DFT results

Ti$_\text{i}$ in amorphous Ga$_{2}$O$_{3}$ (mean over sites) was studied in DFT-HSE06 (remark: this method failed its lab check; a learned potential made the glass), where its effective U for charge state +2 equals -0.16 eV.